DFT results

Calculations on Y₄Ru₃Ag [P4/mmm, tetragonal] with r2SCAN yield an E_form of -0.35 eV per atom.

Calculations on NdScSb [I4/mmm, tetragonal] with r²SCAN+rVV10 yield a Nd-5d N(EF) per eV per Nd atom of 0.90, a Sc-3d N(EF) per eV per Sc atom of 1.43, a Sb-5s N(EF) per eV per Sb atom of 0.008 and a Sb-5p N(EF) per eV per Sb atom of 0.087.